Simulation summary

When MnRh2Al3 (P4/mmm, #123) is calculated with MS1, the electronic DOS in a window of about ±0.2 eV centered on the Fermi energy is 0.313 states/eV per atom, the spin polarization P close to the Fermi level is -43.66 % and the largest on-site spin moment is 1.855 μ_B.

When a (01-15)-oriented surface of BaSrVWO6 (R-3, #148) is calculated with r2SCAN meta-GGA (remark: may be polar), the surface energy σ is 1.04 J/m2.

We ran r2SCAN meta-GGA on FrLi3Cl4 (Cmcm, #63) and found that its 3p-projected electron count per Cl site in the occupied bands is 5.8 and its centroid of the occupied Cl 3p PDOS (E_VBM = 0) is -1.11 eV.

When Y2PdAuAl4 (Amm2, #38) is calculated with r2SCAN meta-GGA, the C44 is 57.6 GPa, the C55 is 65.3 GPa and the C66 is 96.1 GPa.

When KCa2Br5 (Immm) is calculated with r2SCAN+rVV10, the effective mass of holes in the a direction is 3.8 m_0, the hole eff. mass (b direction) is 8.1 m_0 and the effective mass of holes in the c direction is 9.5 m_0.

When Ag2HgGeSe3S (Cm) is calculated with r2SCAN+rVV10, the pressure coefficient of the highest-frequency mode is 10.4 cm-1/GPa, the Grüneisen parameter of the highest-frequency mode is 1.23, the lowest mode gamma of vibrations at 50 cm-1 or higher is -0.6 and the bulk modulus (K) is 43 GPa.

We ran r2SCAN+rVV10 with HSE06 band edges on HfS3 on WSi2N4 (remark: this method failed a lab check: barrier for holes) and found that its valence band offset Ev(bottom layer) − Ev(top layer) is 0.868 eV.

We ran r2SCAN meta-GGA on Ba4Ag3Au (Pm, #6) and found that its average volume per atom is 35.4 A^3/atom.

We ran HSE06+D3 on PoBiBr (P3m1, #156) (uniaxial strain ε = +3% along [11-20]) and found that its strain averaged over the two transverse directions is -0.868 %.

We ran MACE-MPA-0 (machine-learned potential) on a (100)-oriented surface of SrVCoP2 (I-4m2, #119) (3.8-Å-thick slab) and found that its surface energy σ is 1.17 J/m2.

We ran HSE06 hybrid DFT on Ga3NAs2 (I-4m2, #119) (+1.5% (001) biaxial strain, out-of-plane dimension fixed) and found that its calculated direct gap Eg,dir is 0.255 eV.

When Tl2TiCl6 (Fm-3m, #225) is calculated with r2SCAN+rVV10 shifted to the HSE06 gap, the long-wavelength index of refraction is 2.14, the optical permittivity ε_opt is 4.58, the real refractive index (589 nm) is 2.26, the Abbe number (νd) is 12, the direct absorption edge (α = 1 μm⁻¹) is 3.39 eV and the calculated E_onset − Eg is 0.39 eV.

When Mn5O6(TeO3)2 (P-1, #2) is calculated with r2SCAN+U+rVV10, the layer exfoliation energy is 42.4 meV/Å^2 and the non-dispersion part of the exfoliation energy is 25.8 meV/Å^2.

We ran r2SCAN meta-GGA on Ag4Zn5Al2 (P2/m, #10) and found that its Im ε_inter at ħω = 3 eV is 10 and its Im ε_inter at ħω = 5 eV is 2.3.

When the point defect Bi_Cd in Ag3BiCd2O6 (C2/m, #12) (in equilibrium with the host's decomposition products) is calculated with r2SCAN with HSE06 band edges (remark: further charges may be stable; Its formation energy is below zero at every Fermi level, so either the crystal takes up this defect in bulk, or a competing phase that would limit it isn't listed), the E_f(q = +1, EF = E_VBM) is -0.87 eV.

We ran r2SCAN, against HSE06's band edges on the point defect Co_Sn in SnS2 (Fd-3m, #227) and found that its energy of the defect's acceptor level (E_VBM = 0) is 0.96 eV, its depth of the deepest CTL from the closest band edge is 0.96 eV, its defect emission peak energy is 0.00 eV and its classical capture barrier is 0.00 eV.

We ran r2SCAN+SOC on Sc2TaC2 (C2/c) (-1% biaxial strain in the (001) plane) and found that its electronic DOS in a window of about ±0.2 eV centered on the Fermi energy is 0.345 states/eV per atom, its strain energy is 3.101 meV/atom and its average of the two in-plane principal stresses (tension taken as positive) is -3.511 GPa.

When CoAl2F9 (C2/m, #12) is calculated with r2SCAN+U, the Curie–Weiss temperature is -18 K.

When Cs5AgBr4 (I4/mmm) is calculated with r2SCAN+rVV10, the formation enthalpy is -1.56 eV atom⁻¹.

When CoGaAl2 (Cmcm) is calculated with r2SCAN meta-GGA, the 3d-projected electron count per Co site in the occupied bands is 8.0, the normalized first moment of the occupied Co 3d projected density of states about EF is -2.16 eV, the 4s-projected electron count per Ga site in the occupied bands is 1.1, the normalized first moment of the occupied Ga 4s projected density of states about EF is -6.48 eV, the 4p-projected electron count per Ga site in the occupied bands is 2.1 and the normalized first moment of the occupied Ga 4p projected density of states about EF is -4.60 eV.

We ran r2SCAN meta-GGA on Fe3Ni6Zn (P21/m) and found that its formation enthalpy is -0.11 eV atom⁻¹.

We ran r2SCAN+rVV10 with HSE06 band edges on C2/c Ta2O5 (100) on a Cmc21 Zn2PN3 (100) substrate and found that its valence band offset Ev(film) − Ev(substrate) is -1.44 eV and its conduction band offset Ec(film) − Ec(substrate) is -0.96 eV.

When CaBi2NiO6 (P21/c, #14) is calculated with r2SCAN+U, the magnitude of e²qQ/h at the Bi site is 312 MHz, the highest Bi NQR frequency is 50.9 MHz, the main component Vzz of the EFG tensor at Ni is -2.60 ×10²¹ V/m², the (Vxx − Vyy)/Vzz at the Ni site is 0.57, the magnitude of e²qQ/h at the Ni site is 10.2 MHz and the highest Ni NQR frequency is 5.37 MHz.

We ran r2SCAN with HSE06 band edges on the point defect Co_Al in Ag2Al2Se3S (C2, #5) (remark: further charges may be stable) and found that its zero-phonon line for electron capture in charge state 0 is 1.52 eV, its Franck–Condon relaxation energy on electron trapping by the 0 charge state is 0.15 eV, its free-to-bound emission peak (radiative electron capture, initial q = 0) is 1.38 eV and its emission linewidth at 300 K for electron capture by the 0 charge state is 0.21 eV.

We ran DFT (PBEsol) on TiSeS (Pnma, #62) and found that its average volume per atom is 20.5 A^3/atom.

We ran r2SCAN+rVV10 on Fm-3m TaN (100) on an I4/mmm Ca4Bi2O (001) substrate (remark: this method failed a lab check: work of separation) and found that its ideal work of separation (W_sep) is 1.02 J/m2.

When Sc2Ni4AlSi3 (P-4m2, #115) is calculated with r2SCAN meta-GGA, the Sc 3d partial density of states at the Fermi level per eV per Sc atom is 0.75, the Ni 3d partial density of states at the Fermi level per eV per Ni atom is 0.57, the Al 3p partial density of states at the Fermi level per eV per Al atom is 0.29 and the Si 3p partial density of states at the Fermi level per eV per Si atom is 0.34.

We ran r2SCAN with the coupling to phonons on ScPt2Si (Pnma, #62) and found that its γ (r2SCAN) is 4.30 mJ/(mol K²).

We ran r2SCAN meta-GGA on Pd7Cu (Fm-3m, #225) and found that its average on-site force constant of Pd is 147 N/m and its average on-site force constant of Cu is 75 N/m.

We ran r2SCAN meta-GGA on Mg3Ta2O8 (C2/c, #15) and found that its C11 is 220 GPa, its C12 is 92.9 GPa, its C13 is 92.4 GPa, its C22 is 136 GPa, its C23 is 81.5 GPa and its C33 is 137 GPa.

When Ca3Pd7Si4 (C2/m, #12) is calculated with r2SCAN meta-GGA, the mean Bader atomic volume of calcium is 12.4 Å^3, the mean Bader atomic volume of palladium is 20.1 Å^3 and the mean Bader atomic volume of silicon is 15.5 Å^3.

We ran r2SCAN meta-GGA on NbTcCo (Imma, #74) and found that its total magnetic moment per atom is 0.00 μ_B/atom.